Calculated properties

At the r2SCAN shifted to the HSE06 gap level, Na₃Ca₃GaP₄ (No. 186) shows a long-wavelength refractive index of 2.63, an ε∞ of 6.91, an optical constant n at 589 nm of 2.94, a zero-frequency electronic birefringence Δn(0) of 0.038, a birefringence Δn at 589 nm of 0.039 and an E_onset (direct absorption, α = 1/μm) of 1.81 eV.
According to r2SCAN shifted to the HSE06 gap, ordered CdGe₀.₅Si₀.₅P₂ (No. 82) has a long-wavelength refractive index of 3.11, an ε∞ of 9.65, an optical constant n at 589 nm of 3.58, a zero-frequency electronic birefringence Δn(0) of 0.015, a birefringence Δn at 589 nm of 0.063 and an E_onset (direct absorption, α = 1/μm) of 2.35 eV.
At the r2SCAN shifted to the HSE06 gap level, FrCaAsO₄ (No. 11) shows a long-wavelength refractive index of 1.68, an ε∞ of 2.82, an optical constant n at 589 nm of 1.70, a zero-frequency electronic birefringence Δn(0) of 0.032, a birefringence Δn at 589 nm of 0.032 and an Abbe number of 53.
According to r2SCAN shifted to the HSE06 gap, YAgOS (No. 166) has a long-wavelength refractive index of 2.38, an ε∞ of 5.65, an optical constant n at 589 nm of 2.52, a zero-frequency electronic birefringence Δn(0) of 0.163, a birefringence Δn at 589 nm of 0.237 and an E_onset (direct absorption, α = 1/μm) of 2.35 eV.
At the r2SCAN shifted to the HSE06 gap level, CuAsP (No. 14) shows a long-wavelength refractive index of 3.78, an ε∞ of 14.3, an optical constant n at 589 nm of 4.69, a zero-frequency electronic birefringence Δn(0) of 0.218, a birefringence Δn at 589 nm of 0.629 and an E_onset (direct absorption, α = 1/μm) of 1.52 eV.
In the lab, Na2SO4 (Fddd) shows a refractive index of 1.48 (at 589 nm). In the lab, Na2SO4 (thenardite, Fddd) shows a size of the birefringence of 0.013. At the r2SCAN shifted to the HSE06 gap level, phase II Na₂SO₄ shows a long-wavelength refractive index of 1.52, an ε∞ of 2.31, an optical constant n at 589 nm of 1.53, a zero-frequency electronic birefringence Δn(0) of 0.007, a birefringence Δn at 589 nm of 0.007 and an Abbe number of 84.
According to r2SCAN+rVV10 shifted to the HSE06 gap, Tl₂HgBr₄ (No. 12) has a long-wavelength refractive index of 2.25, an ε∞ of 5.05, an optical constant n at 589 nm of 2.39, a zero-frequency electronic birefringence Δn(0) of 0.172, a birefringence Δn at 589 nm of 0.209 and an Abbe number of 10.
According to r2SCAN shifted to the HSE06 gap, Cs₂LiTlF₆ (No. 225) has a long-wavelength refractive index of 1.59, an ε∞ of 2.53, an optical constant n at 589 nm of 1.61, an Abbe number of 55, an E_onset (direct absorption, α = 1/μm) of 5.69 eV and a calculated optical absorption onset relative to Eg of 0.25 eV.
According to r2SCAN shifted to the HSE06 gap, La₂NHTe (No. 119) has a long-wavelength refractive index of 2.75, an ε∞ of 7.58, an optical constant n at 589 nm of 2.99, a zero-frequency electronic birefringence Δn(0) of 0.064, a birefringence Δn at 589 nm of 0.019 and an E_onset (direct absorption, α = 1/μm) of 1.55 eV.
At the r2SCAN+U shifted to the HSE06 gap level, NaMn₂CrF₈ (No. 65) shows a long-wavelength refractive index of 1.52, an ε∞ of 2.30, an optical constant n at 589 nm of 1.54, a zero-frequency electronic birefringence Δn(0) of 0.030, a birefringence Δn at 589 nm of 0.034 and an Abbe number of 35.
At the r2SCAN+rVV10 shifted to the HSE06 gap level, La₇ReCl₁₂ (No. 148) shows a long-wavelength refractive index of 3.15, an ε∞ of 9.90, an optical constant n at 589 nm of 2.45, a zero-frequency electronic birefringence Δn(0) of 1.757, a birefringence Δn at 589 nm of 0.334 and an E_onset (direct absorption, α = 1/μm) of 0.45 eV.
According to r2SCAN+rVV10 shifted to the HSE06 gap, In2TeSe (P-6m2) has a long-wavelength refractive index of 2.95, an ε∞ of 8.73, an optical constant n at 589 nm of 3.18, a zero-frequency electronic birefringence Δn(0) of 0.255, a birefringence Δn at 589 nm of 0.018 and an E_onset (direct absorption, α = 1/μm) of 0.76 eV.